Computed values

r2SCAN predicts that tetragonal Ni2LaP2 (I4/mmm, No. 139) has a density of states within about 0.2 eV of the Fermi energy of 0.374 states/eV per atom.
rev-vdW-DF2 predicts that cubic RuNbSi (F-43m, No. 216) has a heat of formation of -0.27 eV/atom.
r2SCAN gives hexagonal AlAgLu (P-62m, No. 189) a bulk elastic modulus of 85 GPa.
PBE predicts that rutile GeO2 (P = 4 GPa) has a hole eff. mass (directional harmonic avg.) of 1.312 mₑ.
r2SCAN gives orthorhombic ZnCu2SiS4 a heat of formation of -0.68 eV/atom.
r2SCAN+rVV10 predicts that V2OTe2 (I4/mmm) has a density of 5.81 g/cm³, a ΔE vs. competing phases of 38 meV atom⁻¹, an energy of cohesion of 4.80 eV/atom and a N(EF) of 0.50 per eV per atom.
PBEsol+DMFT at 600 K with a fixed double counting predicts that orthorhombic CoCs2P2 (Cmcm, No. 63) (double counting: fixed, kelvin: 600) has a spectral weight on magnetic ions normalised to the total at the poorer edge of the DMFT energy gap, assigned 0 if there is no gap or a broad band sets it of 0.0 %.
r2SCAN+rVV10 gives monoclinic NbSe2I2 (C2/m, No. 12) an effective mass of electrons of 1.44 mₑ.